{"compound": "Hf4NiPt", "space_group": "I422", "method": "DFT-r2SCAN", "Drude plasma frequency [eV]": 2.05, "root-mean-square Fermi velocity [×10⁵ m/s]": 2.14, "product of resistivity and mean free path [×10⁻¹⁶ Ω m²]": 27.7, "lowest plasma frequency ωp [eV]": 1.73, "largest principal value of ωp [eV]": 2.59, "resistivity–mean free path product along the best axis [×10⁻¹⁶ Ω m²]": 20.3}
{"compound": "Au3V4Ta2C3", "space_group": "C2/c", "method": "DFT-r2SCAN", "Drude plasma frequency [eV]": 3.65, "root-mean-square Fermi velocity [×10⁵ m/s]": 3.19, "product of resistivity and mean free path [×10⁻¹⁶ Ω m²]": 12.8, "lowest plasma frequency ωp [eV]": 2.76, "largest principal value of ωp [eV]": 4.05, "resistivity–mean free path product along the best axis [×10⁻¹⁶ Ω m²]": 10.6}
{"compound": "AlIrFe2", "space_group": "F-43m", "method": "DFT-r2SCAN", "Drude plasma frequency [eV]": 5.33, "root-mean-square Fermi velocity [×10⁵ m/s]": 4.44, "product of resistivity and mean free path [×10⁻¹⁶ Ω m²]": 9.65, "transport spin polarization Pt [%]": 47}
{"compound": "Al3IrY10", "space_group": "P6_3/mmc", "method": "DFT-r2SCAN", "Drude plasma frequency [eV]": 1.67, "root-mean-square Fermi velocity [×10⁵ m/s]": 1.77, "product of resistivity and mean free path [×10⁻¹⁶ Ω m²]": 34.7, "lowest plasma frequency ωp [eV]": 1.21, "largest principal value of ωp [eV]": 1.86, "resistivity–mean free path product along the best axis [×10⁻¹⁶ Ω m²]": 28.0}
{"compound": "Heusler GaCrFe2", "method": "DFT-r2SCAN", "Drude plasma frequency [eV]": 3.39, "root-mean-square Fermi velocity [×10⁵ m/s]": 3.23, "product of resistivity and mean free path [×10⁻¹⁶ Ω m²]": 14.9}
{"compound": "SrAuSn", "space_group": "Pnma", "method": "DFT-r2SCAN", "Drude plasma frequency [eV]": 2.38, "root-mean-square Fermi velocity [×10⁵ m/s]": 4.33, "product of resistivity and mean free path [×10⁻¹⁶ Ω m²]": 42.7, "lowest plasma frequency ωp [eV]": 1.31, "largest principal value of ωp [eV]": 3.00, "resistivity–mean free path product along the best axis [×10⁻¹⁶ Ω m²]": 26.3}
{"compound": "CoV3N", "space_group": "Cmcm", "method": "DFT-r2SCAN", "Drude plasma frequency [eV]": 1.75, "root-mean-square Fermi velocity [×10⁵ m/s]": 1.49, "product of resistivity and mean free path [×10⁻¹⁶ Ω m²]": 26.0, "lowest plasma frequency ωp [eV]": 1.29, "largest principal value of ωp [eV]": 2.32, "resistivity–mean free path product along the best axis [×10⁻¹⁶ Ω m²]": 15.9}
{"compound": "CuPtNi4", "space_group": "Cmmm", "method": "DFT-r2SCAN", "Drude plasma frequency [eV]": 5.43, "root-mean-square Fermi velocity [×10⁵ m/s]": 3.13, "product of resistivity and mean free path [×10⁻¹⁶ Ω m²]": 7.69, "lowest plasma frequency ωp [eV]": 5.16, "largest principal value of ωp [eV]": 5.57, "resistivity–mean free path product along the best axis [×10⁻¹⁶ Ω m²]": 7.43}
{"compound": "HfScC", "space_group": "Pmmn", "method": "DFT-r2SCAN", "Drude plasma frequency [eV]": 3.24, "root-mean-square Fermi velocity [×10⁵ m/s]": 3.31, "product of resistivity and mean free path [×10⁻¹⁶ Ω m²]": 16.5, "lowest plasma frequency ωp [eV]": 2.44, "largest principal value of ωp [eV]": 3.59, "resistivity–mean free path product along the best axis [×10⁻¹⁶ Ω m²]": 14.0}
{"compound": "Ce2ReC2", "space_group": "Pnma", "method": "DFT-r2SCAN", "Drude plasma frequency [eV]": 1.65, "root-mean-square Fermi velocity [×10⁵ m/s]": 1.47, "product of resistivity and mean free path [×10⁻¹⁶ Ω m²]": 29.7, "lowest plasma frequency ωp [eV]": 0.91, "largest principal value of ωp [eV]": 2.04, "resistivity–mean free path product along the best axis [×10⁻¹⁶ Ω m²]": 20.8}
{"compound": "AgCu2Sr", "space_group": "R3m", "method": "DFT-r2SCAN", "Drude plasma frequency [eV]": 5.18, "root-mean-square Fermi velocity [×10⁵ m/s]": 8.02, "product of resistivity and mean free path [×10⁻¹⁶ Ω m²]": 15.9, "lowest plasma frequency ωp [eV]": 2.86, "largest principal value of ωp [eV]": 6.01, "resistivity–mean free path product along the best axis [×10⁻¹⁶ Ω m²]": 12.3}
{"compound": "GaNi2Y2", "space_group": "C2/c", "method": "DFT-r2SCAN", "Drude plasma frequency [eV]": 2.87, "root-mean-square Fermi velocity [×10⁵ m/s]": 2.79, "product of resistivity and mean free path [×10⁻¹⁶ Ω m²]": 18.1, "lowest plasma frequency ωp [eV]": 2.51, "largest principal value of ωp [eV]": 3.24, "resistivity–mean free path product along the best axis [×10⁻¹⁶ Ω m²]": 15.0}
{"compound": "MnNbAs2", "space_group": "Pnma", "method": "DFT-r2SCAN", "Drude plasma frequency [eV]": 1.13, "root-mean-square Fermi velocity [×10⁵ m/s]": 1.94, "product of resistivity and mean free path [×10⁻¹⁶ Ω m²]": 84.3, "lowest plasma frequency ωp [eV]": 0.72, "largest principal value of ωp [eV]": 1.31, "resistivity–mean free path product along the best axis [×10⁻¹⁶ Ω m²]": 66.0}
{"compound": "Sc2AsSe", "space_group": "P6_3/mmc", "method": "DFT-r2SCAN", "Drude plasma frequency [eV]": 3.59, "root-mean-square Fermi velocity [×10⁵ m/s]": 4.35, "product of resistivity and mean free path [×10⁻¹⁶ Ω m²]": 17.5, "lowest plasma frequency ωp [eV]": 1.91, "largest principal value of ωp [eV]": 4.19, "resistivity–mean free path product along the best axis [×10⁻¹⁶ Ω m²]": 13.3}
{"compound": "RhNbTe4", "space_group": "Pmn2_1", "method": "r2SCAN+rVV10", "Drude plasma frequency [eV]": 1.09, "root-mean-square Fermi velocity [×10⁵ m/s]": 3.01, "product of resistivity and mean free path [×10⁻¹⁶ Ω m²]": 134, "lowest plasma frequency ωp [eV]": 0.79, "largest principal value of ωp [eV]": 1.50, "resistivity–mean free path product along the best axis [×10⁻¹⁶ Ω m²]": 72.3}
{"compound": "Bi2Rh2Sc7", "space_group": "Imm2", "method": "DFT-r2SCAN", "Drude plasma frequency [eV]": 2.05, "root-mean-square Fermi velocity [×10⁵ m/s]": 2.37, "product of resistivity and mean free path [×10⁻¹⁶ Ω m²]": 34.2, "lowest plasma frequency ωp [eV]": 0.70, "largest principal value of ωp [eV]": 3.27, "resistivity–mean free path product along the best axis [×10⁻¹⁶ Ω m²]": 15.3}
{"compound": "Cs3GaSn4", "space_group": "Pmmn", "method": "DFT-r2SCAN", "Drude plasma frequency [eV]": 2.12, "root-mean-square Fermi velocity [×10⁵ m/s]": 4.32, "product of resistivity and mean free path [×10⁻¹⁶ Ω m²]": 51.2, "lowest plasma frequency ωp [eV]": 0.50, "largest principal value of ωp [eV]": 3.28, "resistivity–mean free path product along the best axis [×10⁻¹⁶ Ω m²]": 20.8}
{"compound": "RhMnP2", "space_group": "Pmc2_1", "method": "DFT-r2SCAN", "Drude plasma frequency [eV]": 2.55, "root-mean-square Fermi velocity [×10⁵ m/s]": 2.97, "product of resistivity and mean free path [×10⁻¹⁶ Ω m²]": 24.3, "lowest plasma frequency ωp [eV]": 2.21, "largest principal value of ωp [eV]": 2.84, "resistivity–mean free path product along the best axis [×10⁻¹⁶ Ω m²]": 20.1}
{"compound": "K2TlAs", "space_group": "Pbcm", "method": "r2SCAN+rVV10", "Drude plasma frequency [eV]": 0.57, "root-mean-square Fermi velocity [×10⁵ m/s]": 1.92, "product of resistivity and mean free path [×10⁻¹⁶ Ω m²]": 360, "lowest plasma frequency ωp [eV]": 0.26, "largest principal value of ωp [eV]": 0.84, "resistivity–mean free path product along the best axis [×10⁻¹⁶ Ω m²]": 190}
{"compound": "Zn4PtRh3", "space_group": "P4/mmm", "method": "DFT-r2SCAN", "Drude plasma frequency [eV]": 6.00, "root-mean-square Fermi velocity [×10⁵ m/s]": 7.27, "product of resistivity and mean free path [×10⁻¹⁶ Ω m²]": 10.3, "lowest plasma frequency ωp [eV]": 4.87, "largest principal value of ωp [eV]": 6.49, "resistivity–mean free path product along the best axis [×10⁻¹⁶ Ω m²]": 8.71}
{"compound": "Ta5GaB2", "space_group": "I4/mcm", "method": "DFT-r2SCAN", "Drude plasma frequency [eV]": 3.05, "root-mean-square Fermi velocity [×10⁵ m/s]": 3.53, "product of resistivity and mean free path [×10⁻¹⁶ Ω m²]": 19.8, "lowest plasma frequency ωp [eV]": 2.94, "largest principal value of ωp [eV]": 3.10, "resistivity–mean free path product along the best axis [×10⁻¹⁶ Ω m²]": 19.5}
{"compound": "Al8ZrSc3", "space_group": "P3m1", "method": "DFT-r2SCAN", "Drude plasma frequency [eV]": 2.99, "root-mean-square Fermi velocity [×10⁵ m/s]": 3.39, "product of resistivity and mean free path [×10⁻¹⁶ Ω m²]": 20.3, "lowest plasma frequency ωp [eV]": 2.57, "largest principal value of ωp [eV]": 3.18, "resistivity–mean free path product along the best axis [×10⁻¹⁶ Ω m²]": 17.3}
{"compound": "Sn4Ni15Mg", "space_group": "P4/mmm", "method": "DFT-r2SCAN", "Drude plasma frequency [eV]": 2.24, "root-mean-square Fermi velocity [×10⁵ m/s]": 1.97, "product of resistivity and mean free path [×10⁻¹⁶ Ω m²]": 24.0, "lowest plasma frequency ωp [eV]": 1.64, "largest principal value of ωp [eV]": 2.49, "resistivity–mean free path product along the best axis [×10⁻¹⁶ Ω m²]": 19.6}
{"compound": "Zn6Cu2Ir", "space_group": "P-3m1", "method": "DFT-r2SCAN", "Drude plasma frequency [eV]": 6.63, "root-mean-square Fermi velocity [×10⁵ m/s]": 8.64, "product of resistivity and mean free path [×10⁻¹⁶ Ω m²]": 10.4, "lowest plasma frequency ωp [eV]": 5.97, "largest principal value of ωp [eV]": 6.93, "resistivity–mean free path product along the best axis [×10⁻¹⁶ Ω m²]": 9.70}
{"compound": "Sr3Mn2RhO9", "space_group": "P-3m1", "method": "r2SCAN+U", "Drude plasma frequency [eV]": 3.17, "root-mean-square Fermi velocity [×10⁵ m/s]": 4.23, "product of resistivity and mean free path [×10⁻¹⁶ Ω m²]": 23.5, "lowest plasma frequency ωp [eV]": 2.77, "largest principal value of ωp [eV]": 3.36, "resistivity–mean free path product along the best axis [×10⁻¹⁶ Ω m²]": 19.6}
{"compound": "Pt9Sc2Sr", "space_group": "R-3m", "method": "DFT-r2SCAN", "Drude plasma frequency [eV]": 3.57, "root-mean-square Fermi velocity [×10⁵ m/s]": 3.26, "product of resistivity and mean free path [×10⁻¹⁶ Ω m²]": 13.6, "lowest plasma frequency ωp [eV]": 2.54, "largest principal value of ωp [eV]": 3.99, "resistivity–mean free path product along the best axis [×10⁻¹⁶ Ω m²]": 11.3}
{"compound": "Al3PtCa3Si2", "space_group": "P-62m", "method": "DFT-r2SCAN", "Drude plasma frequency [eV]": 3.34, "root-mean-square Fermi velocity [×10⁵ m/s]": 4.94, "product of resistivity and mean free path [×10⁻¹⁶ Ω m²]": 24.8, "lowest plasma frequency ωp [eV]": 2.84, "largest principal value of ωp [eV]": 3.56, "resistivity–mean free path product along the best axis [×10⁻¹⁶ Ω m²]": 22.7}
{"compound": "SnNbTe2", "space_group": "P-6m2", "method": "r2SCAN+rVV10", "Drude plasma frequency [eV]": 3.31, "root-mean-square Fermi velocity [×10⁵ m/s]": 4.27, "product of resistivity and mean free path [×10⁻¹⁶ Ω m²]": 24.2, "lowest plasma frequency ωp [eV]": 1.50, "largest principal value of ωp [eV]": 3.92, "resistivity–mean free path product along the best axis [×10⁻¹⁶ Ω m²]": 18.0}
{"compound": "InPdRuZr", "space_group": "F-43m", "method": "DFT-r2SCAN", "Drude plasma frequency [eV]": 4.51, "root-mean-square Fermi velocity [×10⁵ m/s]": 4.24, "product of resistivity and mean free path [×10⁻¹⁶ Ω m²]": 10.9}
{"compound": "Bi2MgAlO6", "space_group": "P21/c", "method": "DFT-r2SCAN", "Drude plasma frequency [eV]": 1.49, "root-mean-square Fermi velocity [×10⁵ m/s]": 1.55, "product of resistivity and mean free path [×10⁻¹⁶ Ω m²]": 37.1, "lowest plasma frequency ωp [eV]": 1.05, "largest principal value of ωp [eV]": 2.04, "resistivity–mean free path product along the best axis [×10⁻¹⁶ Ω m²]": 20.9}
{"compound": "AlZnY", "space_group": "P6_3/mmc", "method": "DFT-r2SCAN", "Drude plasma frequency [eV]": 4.15, "root-mean-square Fermi velocity [×10⁵ m/s]": 4.95, "product of resistivity and mean free path [×10⁻¹⁶ Ω m²]": 16.0, "lowest plasma frequency ωp [eV]": 3.22, "largest principal value of ωp [eV]": 4.55, "resistivity–mean free path product along the best axis [×10⁻¹⁶ Ω m²]": 14.4}
{"compound": "Ir2Nb3Se10", "space_group": "P-1", "method": "r2SCAN+rVV10", "Drude plasma frequency [eV]": 1.39, "root-mean-square Fermi velocity [×10⁵ m/s]": 2.47, "product of resistivity and mean free path [×10⁻¹⁶ Ω m²]": 67.0, "lowest plasma frequency ωp [eV]": 0.46, "largest principal value of ωp [eV]": 1.89, "resistivity–mean free path product along the best axis [×10⁻¹⁶ Ω m²]": 41.2}